{"formula": "Ca2SnGe", "sg": "Amm2, No. 38", "xc": "r2SCAN meta-GGA", "bare intraband plasma frequency ħω_p [eV]": 2.87, "lowest principal unscreened plasma frequency [eV]": 2.21, "lowest volume plasmon energy E_p [eV]": 12.62, "α_s (opaque sample) [%]": 60, "fraction of daylight transmitted by a 10-nm-thick film [%]": 24, "width of the hyperbolic frequency range [eV]": 0.03}
{"formula": "MnFe2", "sg": "I41/amd, No. 141", "xc": "r2SCAN meta-GGA", "optical reflectivity R at 450 nm [%]": 53, "optical reflectivity R at 550 nm [%]": 61, "optical reflectivity R at 633 nm [%]": 63, "optical reflectivity R at 650 nm [%]": 63}